Computed values

We ran EAM (force field) on Mo₄Al (space group I4/m) and found that its cell volume V (Z = 2) is 159.9 Å³. When ScAsO₃ (space group R3m) is calculated with r2SCAN+rVV10, the cell volume V (hexagonal axes, 15 atoms) is 215.1 Å³. We ran PBEsol on SnC₂ (space group P3̄m1) and found that its cell volume V (6 atoms) is 77.61 Å³. When K₃SbO₄ (space group I4̄3m) is calculated with PBEsol, the cell volume V is 296.3 Å³ and the number of formula units Z is 2. When TaTi₈ (space group I4/mmm) is calculated with r2SCAN+D3(BJ), the cell volume V is 307.1 Å³, the number of atoms in the cell is 18 and the volume per atom is 17.06 Å³. We ran PBEsol on Li₃PTe₄ (space group Pmn2₁) and found that its cell volume V (Z = 2) is 455.3 Å³. When Cu₃NiIr₂Co₂ (space group P1) is calculated with PBE, the cell volume V is 198.4 Å³ and the number of formula units Z is 2. We ran PBEsol on TeSe₃O (space group P1) and found that its cell volume V (Z = 2) is 239.1 Å³. We ran PBEsol on Al₂MnFe (space group P4/mmm) and found that its cell volume V is 48.10 Å³ and its number of atoms in the cell is 4. We ran PBE on hexagonal cadmium sulphide and found that its cell volume V (4 atoms) is 103.7 Å³ and its volume per atom is 25.93 Å³. When Hf₃LiTe₆ (space group P3̄m1) is calculated with optB86b-vdW, the cell volume V is 276.3 Å³ and the number of atoms in the cell is 10. When NiRhW₆ (space group Pm3̄) is calculated with r2SCAN, the cell volume V (8 atoms) is 120.3 Å³. When C4H14Cl2N2 (space group P21/c) is calculated with r2SCAN+rVV10, the cell volume V is 394.2 Å³, the number of atoms in the cell is 44 and the volume per atom is 8.960 Å³. When minyulite (KAl₂(PO₄)₂F·4H₂O) is calculated with r2SCAN+rVV10, the cell volume V is 491.9 Å³ and the number of atoms in the cell is 52. When Hf₂BiKO₆ (space group Amm2) is calculated with SevenNet-l3i5 (machine-learned potential), the cell volume V is 288.2 Å³, the number of formula units Z is 2 and the volume per atom is 14.41 Å³. We ran r2SCAN on LuAlO₃ (LuAP) (space group R3̄c) and found that its cell volume V (hexagonal axes, Z = 6) is 296.1 Å³. When GdHIF (space group R3̄m) is calculated with r2SCAN+rVV10, the cell volume V (hexagonal axes, Z = 6) is 454.3 Å³ and the volume per atom is 18.93 Å³. When Al₆Ni₂VTi₃ (space group P2/m) is calculated with PET-OMat-S (machine-learned potential), the cell volume V (Z = 1) is 174.1 Å³. When InTe (indium monotelluride) (space group P6₃/mmc) is calculated with r2SCAN+rVV10, the cell volume V is 288.5 Å³, the number of atoms in the cell is 8 and the volume per atom is 36.06 Å³. When V₂LuYO₈ (space group I4̄m2) is calculated with CHGNet 0.3.0 (machine-learned potential), the cell volume V (Z = 2) is 323.2 Å³. We ran MS2 on AlAgSr₂ (space group P4/mmm) and found that its cell volume V is 120.6 Å³ and its number of atoms in the cell is 4. When Ni₂BiO₄ (space group Fd3̄m) is calculated with r2SCAN, the cell volume V is 668.6 Å³ and the number of atoms in the cell is 56. When Lu6WO12 (space group R-3) is calculated with r2SCAN+rVV10, the cell volume V (hexagonal axes) is 727.3 Å³ and the number of atoms in the cell is 57. When Ag₂SrGeS₄ (space group I222) is calculated with r2SCAN+rVV10, the cell volume V is 354.7 Å³ and the number of atoms in the cell is 16. When K2HSeI (space group P21/m) is calculated with TM, the cell volume V (Z = 2) is 317.2 Å³. When HgSnPb₃Se₅ (space group R3m) is calculated with PBEsol, the cell volume V (hexagonal axes, 30 atoms) is 804.2 Å³ and the volume per atom is 26.81 Å³. We ran revTPSS on CaTaO₂N (calcium tantalum oxynitride) (space group Pmc2₁) and found that its cell volume V (Z = 4) is 246.6 Å³ and its volume per atom is 12.33 Å³. We ran r2SCAN+D3(BJ) on ZnHg2SeTe2 (space group P3m1) and found that its cell volume V is 183.6 Å³ and its number of atoms in the cell is 6. When Ti2NiPd (space group Pm) is calculated with r2SCAN, the cell volume V is 57.96 Å³ and the number of atoms in the cell is 4. When MgO (space group Fm-3m) is calculated with PBEsol+D3(BJ), the cell volume V (Z = 4) is 73.03 Å³ and the volume per atom is 9.129 Å³. We ran r2SCAN on SrAs₂S₄ (space group P1) and found that its cell volume V is 185.1 Å³ and its number of atoms in the cell is 7. We ran PBE on GaInAsP (space group R3m) and found that its cell volume V (hexagonal axes, 12 atoms) is 301.7 Å³ and its volume per atom is 25.14 Å³.